HfZr3Ge4 (space group Cm) was studied in rev-vdW-DF2 (remark: doubtful: it includes the strain energy of another functional's geometry), where its energy of mixing ΔE_mix (reference states: ZrGe and HfGe, both in space group Cmcm) equals 0.173 meV per atom.